Computed values

Q: What does PBEsol+U give for Mg4ZnSe5 [R3m]?
A: The cell volume (hexagonal axes) is 762.2 Å³ and the number of formula units Z is 3.

Q: What does DFT-PBEsol give for In2Ga3Al3P8 [P3m1, No. 156]?
A: The cell volume is 344.0 Å³ and the number of atoms in the cell is 16.

Q: What does r2SCAN+rVV10 give for Ba3O2Te [Immm, No. 71]?
A: The cell volume is 340.8 Å³ and the number of atoms in the cell is 12.

Task: estimate the PET-OMat-S (machine-learned potential) result for BiScO3 [R3m, No. 160].
Answer: cell volume (hexagonal axes) 226.8 Å³ and number of formula units Z 3

Q: What does MS2 give for Sn2GeSi [P-4m2]?
A: The cell volume (4 atoms) is 110.9 Å³.

Q: What does DFT (r2SCAN) give for Ba3YIn4 [P4/mmm, No. 123]?
A: The cell volume is 281.8 Å³, the number of formula units Z is 1 and the volume per atom is 35.23 Å³.

Task: estimate the DFT (r2SCAN) result for Ca2FeTcO6 [P21/c, No. 14].
Answer: cell volume 226.2 Å³ and number of atoms in the cell 20

Q: What does MS0 give for PdTeSe [P3m1, No. 156]?
A: The cell volume is 65.10 Å³, the number of formula units Z is 1 and the volume per atom is 21.70 Å³.

Q: What does DFT-PBEsol give for ZrNbTi2Si4 [Pmmm, No. 47]?
A: The cell volume (Z = 1) is 122.6 Å³.

Q: What does DFT-PBEsol give for L10 IrV [P4/mmm, No. 123]?
A: The cell volume is 26.93 Å³, the number of formula units Z is 1 and the volume per atom is 13.46 Å³.

Q: What does r2SCAN+D3(BJ) give for Ti2VC [P63/mmc]?
A: The cell volume (8 atoms) is 104.2 Å³.

Task: estimate the r2SCAN+U result for Pr4CoIr3O14 [R-3m, No. 166].
Answer: cell volume (hexagonal axes) 859.3 Å³, number of atoms in the cell 66 and volume per atom 13.02 Å³

Q: What does DFT-PBEsol give for CsRbZrCl6 [F-43m, No. 216]?
A: The cell volume (Z = 4) is 1073 Å³.

Q: What does DFT (r2SCAN) give for Pt(CN)2 [Cm, No. 8]?
A: The cell volume is 189.5 Å³ and the number of atoms in the cell is 10.

Task: estimate the GFN1-xTB (tight binding) result for NbMoS2Se2 [P3m1, No. 156].
Answer: cell volume (6 atoms) 105.8 Å³

Task: estimate the DFT (r2SCAN) result for K2Ti2Sb2O [I4/mmm, No. 139].
Answer: cell volume 337.1 Å³ and number of atoms in the cell 14

Q: What does r2SCAN+D3(BJ) give for C8H12O4 [P-1, No. 2]?
A: The cell volume (24 atoms) is 189.9 Å³.

Q: What does DFT (r2SCAN) give for MgZnSe2 [Pmma, No. 51]?
A: The cell volume is 180.7 Å³ and the number of formula units Z is 2.

Q: What does DFT-PBEsol give for C40 NbSi2?
A: The cell volume (9 atoms) is 129.6 Å³ and the volume per atom is 14.40 Å³.

Task: estimate the DFT-PBEsol result for Hf4AlSnC2 [P-6m2, No. 187].
Answer: cell volume (8 atoms) 132.8 Å³ and volume per atom 16.60 Å³

Task: estimate the r2SCAN+rVV10 result for Ga4BiAs3 [P-43m].
Answer: cell volume 196.6 Å³ and number of formula units Z 1

Task: estimate the GFN1-xTB (tight binding) result for SnGeSi6 [R3m, No. 160].
Answer: cell volume (hexagonal axes) 557.4 Å³, number of formula units Z 3 and volume per atom 23.22 Å³

Task: estimate the DFT-PBEsol result for rutile ZnF2 [P42/mnm, No. 136].
Answer: cell volume (6 atoms) 69.94 Å³

Q: What does r2SCAN+U give for Cu2CrVO4 [P2/m]?
A: The cell volume is 88.80 Å³, the number of formula units Z is 1 and the volume per atom is 11.10 Å³.

Task: estimate the DFT (r2SCAN) result for TaIr2Au [Immm, No. 71].
Answer: cell volume (8 atoms) 124.8 Å³ and volume per atom 15.60 Å³

Task: estimate the DFT (r2SCAN) result for Ca3CoFe8O16 [R3m].
Answer: cell volume (hexagonal axes) 985.3 Å³ and number of atoms in the cell 84

Q: What does DFT (r2SCAN) give for hexagonal diamond Si [P63/mmc]?
A: The cell volume is 80.46 Å³ and the number of atoms in the cell is 4.

Task: estimate the BEEF-vdW result for Sn4Cd3HgSe8 [R3m, No. 160].
Answer: cell volume (hexagonal axes) 1652 Å³ and number of formula units Z 3

Q: What does DFT (r2SCAN) give for ZrTi3N4 [Cmmm]?
A: The cell volume is 328.5 Å³ and the number of atoms in the cell is 32.

Q: What does DFT (r2SCAN) give for LaBiPbSnO6 [R3]?
A: The cell volume (hexagonal axes, Z = 3) is 468.5 Å³ and the volume per atom is 15.62 Å³.

Task: estimate the r2SCAN+rVV10 result for (NHXeSF5)(AsF6) [P-1, No. 2].
Answer: cell volume 421.1 Å³ and number of formula units Z 2

Task: estimate the DFT (r2SCAN) result for Sc2HfGa [P4/mmm].
Answer: cell volume (Z = 1) 83.90 Å³